Calculated properties

When Zr–Nb–B glass (68 at.% Zr, 22 at.% Nb and 10 at.% B) is calculated with DFT (r2SCAN) (remark: a learned potential made the glass), the vibrational entropy at 300 K is 4.31 k_B per atom and the zero point energy E_ZP is 30.8 meV per atom.
We ran DFT (r2SCAN) on Fe–Ta–B glass (71 at.% Fe, 8 at.% Ta and 21 at.% B) (remark: a learned potential made the glass) and found that its vibrational entropy at 300 K is 3.08 k_B per atom and its zero point energy E_ZP is 48.9 meV per atom.
When amorphous Si62Ca38 oxynitride with 18% N is calculated with r²SCAN+rVV10 (remark: a learned potential made the glass), the vibrational entropy at 300 K is 1.90 k_B per atom and the zero point energy E_ZP is 90.9 meV per atom.
We ran r²SCAN+rVV10 on amorphous Si59Al41 oxynitride with 59% N (remark: a learned potential made the glass) and found that its vibrational entropy at 300 K is 1.38 k_B per atom and its zero point energy E_ZP is 103 meV per atom.
When amorphous Si-Al-O-N (cation ratio Si:Al = 69:31, N/(N+O) = 0.4) is calculated with r²SCAN+rVV10 (remark: a learned potential made the glass), the vibrational entropy at 300 K is 1.43 k_B per atom and the zero point energy E_ZP is 104 meV per atom.
When amorphous SiAlPOx (Si:Al:P = 64:25:11) is calculated with r²SCAN+rVV10 (remark: a learned potential made the glass), the vibrational entropy at 300 K is 1.72 k_B per atom and the zero point energy E_ZP is 102 meV per atom.
When amorphous TaTiOx (Ta:Ti = 71:29) is calculated with r²SCAN+rVV10 (remark: a learned potential made the glass), the vibrational entropy at 300 K is 2.36 k_B per atom and the zero point energy E_ZP is 72.5 meV per atom.
We ran r²SCAN+rVV10 on amorphous zinc gallium indium oxide (Zn₀.₇₁Ga₀.₁₅In₀.₁₄O₁.₁₄₅) (remark: a learned potential made the glass) and found that its vibrational entropy at 300 K is 2.77 k_B per atom and its zero point energy E_ZP is 59.8 meV per atom.
When amorphous Sn–Ge–Se (5 at.% Sn, 38 at.% Ge and 57 at.% Se) is calculated with r²SCAN+rVV10 (remark: a learned potential made the glass), the vibrational entropy at 300 K is 4.91 k_B per atom and the zero point energy E_ZP is 26.2 meV per atom.
We ran r²SCAN+rVV10 on amorphous P–Te–Se (9 at.% P, 40 at.% Te and 51 at.% Se) (remark: a learned potential made the glass) and found that its vibrational entropy at 300 K is 5.47 k_B per atom and its zero point energy E_ZP is 23.6 meV per atom.
When amorphous In84Si10Sn6 oxide is calculated with r²SCAN+rVV10 (remark: a learned potential made the glass), the vibrational entropy at 300 K is 2.59 k_B per atom and the zero point energy E_ZP is 65.4 meV per atom.
When Co–Hf glass (86 at.% Co and 14 at.% Hf) is calculated with DFT (r2SCAN) (remark: a learned potential made the glass), the vibrational entropy at 300 K is 3.86 k_B per atom and the zero point energy E_ZP is 33.4 meV per atom.